Calculated properties

chromium tin iridium oxide (CrSnIrO<sub>6</sub>) (space group P4<sub>2</sub>nm, no. 102) by r2SCAN+U => formation energy relative to the convex hull 43 meV per atom, density ρ 7.76 g/cm^3, formation energy with SOC -1.684 eV per atom
Li4TlBiO6 (space group C2) by DFT-r2SCAN => formation energy relative to the convex hull 19 meV per atom, cohesive energy of the solid 3.83 eV per atom, density ρ 6.83 g/cm^3, formation energy with SOC -1.479 eV per atom